Computed values

crystal; space group; method; result
strontium disilicide; P6_3/mmc; DFT (PBEsol); "near-Fermi-level density of states (DOS, window half-width ≈ 0.4 eV) 0.385 states/eV per atom; modulus of rigidity (Hill average) 27.24 GPa; VRH-averaged elastic modulus E 70.80 GPa; elastic stiffness c11 105.7 GPa; elastic stiffness c12 63.82 GPa; elastic stiffness c13 45.40 GPa"
Co9B2Ge4; I-42m; BEEF-vdW; "near-Fermi-level density of states (DOS, window half-width ≈ 0.4 eV) 0.818 states/eV per atom; spin polarization near the Fermi level -28.48 %; max. atomic spin moment ms 0.657 μ_B"